Simulation summary

HSE06+SOC run on Al2BiSb (I-42d) finished: undoped conductivity over relaxation time (600 K) = 0.00065 ×10¹⁸ per Ω m s, undoped conductivity over relaxation time (900 K) = 0.024 ×10¹⁸ per Ω m s
rev-vdW-DF2 run on TeSe2 (P4_12_12, #92) finished: volume = 30.3 Å³ per atom
PET-OMat-S (machine-learned potential) run on ordered RbZnP0.5As0.5 (P-6m2, #187) finished: lowest optical phonon at the zone centre (negative if imaginary) = 45.43 cm⁻¹, mean lattice thermal conductivity at 300 K = 2.914 W/(m K), lattice thermal conductivity across the c axis at 300 K = 3.746 W/(m K), lattice thermal conductivity along the c axis at 300 K = 1.250 W/(m K), mean lattice thermal conductivity at 300 K with a single isotope of each element = 2.972 W/(m K)
r²SCAN run on VW6Cr (Cmmm, #65) finished: plasma frequency = 6.31 eV, rms Fermi velocity = 7.45 ×10⁵ m/s, resistivity times mean free path = 9.70 ×10⁻¹⁶ Ω m², lowest plasma frequency = 6.13 eV, highest plasma frequency = 6.47 eV, resistivity times mean free path along best axis = 9.60 ×10⁻¹⁶ Ω m²
r2SCAN with HSE06 band edges run on RbTiO(PO4) (Pna21), O vacancy, site 4a at 0.22 0.55 0.68, in the growth that favours it most (remark: further charges may be stable) finished: formation energy with Fermi level in mid gap = -1.27 eV
r2SCAN+rVV10 shifted to the HSE06 gap run on C6H20N3O8P (P2_1, #4) finished: onset of direct absorption at 1 per μm = 6.15 eV, calculated onset above band gap = 0.04 eV, onset of direct absorption at 10 per μm = 6.17 eV, direct absorption at 589 nm = 0.00 per μm, efficiency of an ideal solar cell 0.5 μm thick by direct absorption = 0.0 %
r2SCAN+rVV10 run on ScInS2 (P2_1/m, #11) finished: calculated band gap = 1.28 eV
r2SCAN+rVV10 shifted to the HSE06 gap run on Rb2K3InBr6 (C2/m) finished: onset of direct absorption at 1 per μm = 4.11 eV, calculated onset above band gap = 0.04 eV, onset of direct absorption at 10 per μm = 4.46 eV, direct absorption at 589 nm = 0.00 per μm, efficiency of an ideal solar cell 0.5 μm thick by direct absorption = 0.0 %
r2SCAN+rVV10 run on Cr2Se3S (P3m1), at 300 K finished: lattice thermal conductivity (a) = 41 W/(m K), lattice thermal conductivity (b) = 41 W/(m K), lattice thermal conductivity (c) = 1.4 W/(m K)
r2SCAN+rVV10 run on Cu2MgSnTe4 (I-4) finished: bulk modulus = 50 GPa
MGGAC run on LaPt2PdSi2 (C2/m), Au substituting for Pt, 1 in 8 finished: density of states within about 0.4 eV of the Fermi level = 0.447 states/eV per atom
r²SCAN run on NbW4 (C2/m, #12) finished: mean Bader charge (Nb) = 0.71 e, mean Bader charge (W) = -0.18 e